Simulation summary

crystal, space group, case, functional, remark, energy of the first plasmon for the polarisation of highest conductivity or averaged over polarisations [eV]
ThSi2-type BaGe2, -, -, "r2SCAN, for the best-conducting or the mean polarisation", above a zero of ε1 at 0.59 eV that is too damped to count, 11.74
Li2PdPt, P-6m2, "wavelength: 633, thickness: 10", "r2SCAN, for the best-conducting or the mean polarisation", -, 8.26
Zr3CN2, P-3m1, "wavelength: 800, thickness: 10", "PBEsol, for the best-conducting or the mean polarisation", above a zero of ε1 at 2.28 eV that is too damped to count, 15.48
PdCuZn2, Fm-3m, "wavelength: 633, thickness: 10", "PBE, for the best-conducting or the mean polarisation", -, 12.47